Compound, Symmetry, Theory, Remark, Energy of mixing from BaF2 and BaCl2 in the Fm-3m structure [meV/atom]
Ba4Cl5F3, #215, DFT-LDA, doubtful: the cell and its end members may not have kept one structure, 162.6